compound  symmetry  functional  result
AgAl  P42/mmc  optPBE-vdW  unit cell volume 137.5 Å³; number of formula units Z 4
Ca3CoC4  C2/m  vdW-DF-cx  unit cell volume 239.0 Å³; number of formula units Z 2; volume per atom 14.94 Å³
AlTi  Pmmm, No. 47  MACE-MPA-0 (machine-learned potential)  unit cell volume (6 atoms) 99.84 Å³
Ti4SiC2O  P63/mmc  r2SCAN meta-GGA  unit cell volume 181.9 Å³; number of atoms in the cell 16
Pt5TaSi  P4/nmm, No. 129  r2SCAN meta-GGA  unit cell volume (14 atoms) 217.1 Å³; volume per atom 15.51 Å³
Zn4NiPtScLa  Amm2, No. 38  HISS  unit cell volume (Z = 2) 289.7 Å³
Ga2In3P2As3  Cm, No. 8  DFT (PBEsol)  unit cell volume (20 atoms) 494.4 Å³
AlSi4C4N  R3m, No. 160  r2SCANh  unit cell volume (hexagonal axes) 309.3 Å³; number of atoms in the cell 30
AlCoSc  Amm2, No. 38  r2SCAN meta-GGA  unit cell volume (24 atoms) 373.0 Å³
ZnSiO3  C2/m, No. 12  DFT (PBEsol)  unit cell volume 189.2 Å³; number of formula units Z 4
CaSrRa2Br8  C2/m, No. 12  HSE06 hybrid DFT  unit cell volume 878.6 Å³; number of atoms in the cell 24
CSe  P213, No. 198  DFT-LDA  unit cell volume (Z = 4) 140.8 Å³
NbTaBa4Li6N8  C2, No. 5  r2SCAN meta-GGA  unit cell volume 616.0 Å³; number of formula units Z 2; volume per atom 15.40 Å³
chalcopyrite GaAgSe2  -  r2SCAN meta-GGA  unit cell volume (Z = 4) 398.0 Å³; volume per atom 24.87 Å³
LiH3As2O7  C2/m, No. 12  r2SCAN meta-GGA  unit cell volume (52 atoms) 533.5 Å³
D03 Fe3Si  -  DFT (PBE)  unit cell volume (16 atoms) 176.1 Å³; volume per atom 11.01 Å³
BaCu2S2  I4/mmm  DFT (PBEsol)  unit cell volume 182.9 Å³; number of formula units Z 2
Ga3BAs4  R3m, No. 160  SevenNet-l3i5 (machine-learned potential)  unit cell volume (hexagonal axes) 507.7 Å³; number of formula units Z 3
SnAuLa  P63mc, No. 186  DFT (PBEsol)  unit cell volume 151.5 Å³; number of atoms in the cell 6
HgZnSe2  P2  DFT (PBEsol)  unit cell volume 271.8 Å³; number of formula units Z 3
GaAl2In3P6  C2/m, No. 12  HSE06 hybrid DFT  unit cell volume 440.5 Å³; number of formula units Z 2
TiVHf2O8  Pmm2, No. 25  SevenNet-l3i5 (machine-learned potential)  unit cell volume (12 atoms) 128.0 Å³
ZnBa2AsN  P-1, No. 2  r2SCAN meta-GGA  unit cell volume (10 atoms) 262.2 Å³
VSiC2  P63mc, No. 186  DFT (PBEsol)  unit cell volume 86.54 Å³; number of atoms in the cell 8